HgGa4P4Se (space group R3m), C on P's site, site 3a at 0 0 0.84, in the growth that favours it most | r²SCAN with HSE06 band edges | formation energy with Fermi level in mid gap: 2.28 eV
spinel tritin tetranitride, Sb replacing Sn (SbSn), Wyckoff 16d, x = 0.5, y = 0.5, z = 0.5, at equilibrium with the competing phases the host would decompose into | r²SCAN with HSE06 band edges | formation energy with Fermi level in mid gap: -0.35 eV
trigonal Ca3Cu2Zn2As4 (space group P-3m1, #164), Ca antisite on the Zn site (CaZn), at the allowed chemical potentials that minimize its formation energy | r²SCAN with HSE06 band edges | formation energy with Fermi level in mid gap: 1.07 eV
chalcopyrite MgSnAs2, As monovacancy (VAs), at the allowed chemical potentials that minimize its formation energy | r²SCAN+rVV10 with HSE06 band edges | formation energy with Fermi level in mid gap: 1.91 eV